With DFT-r2SCAN, we obtain for GaLi3Rb2O4 (Ibam, No. 72) a ΔE_hull of 0.0 meV atom⁻¹, an E_coh of 3.98 eV per atom and a crystallographic density D_x of 4.00 g cm⁻³.